r²SCAN run on γ-TiAl in P4/mmm finished: in-plane ρ0 × λ (⊥ c) = 8.538 10⁻¹⁶ Ω m², ρλ along the c-axis = 10.63 10⁻¹⁶ Ω m²
PBEsol run on YGa2 in #191, at 1 GPa finished: in-plane ρ0 × λ (⊥ c) = 13.15 10⁻¹⁶ Ω m², ρλ along the c-axis = 17.29 10⁻¹⁶ Ω m²
PBEsol run on Nb, +0.75% equibiaxial strain in (001) finished: in-plane ρ0 × λ (⊥ c) = 3.879 10⁻¹⁶ Ω m², ρλ along the c-axis = 3.802 10⁻¹⁶ Ω m², strain-induced change in total energy = 1.375 meV per atom, mean in-plane stress (negative in compression) = 1.775 GPa
PBE run on hcp Li, -1.5% uniaxial strain parallel to [0001] finished: in-plane ρ0 × λ (⊥ c) = 9.556 10⁻¹⁶ Ω m², ρλ along the c-axis = 9.523 10⁻¹⁶ Ω m²